- Cu2BeGeTe4 (I-4): r2SCANh unit cell volume (Z = 2) 408.3 Å³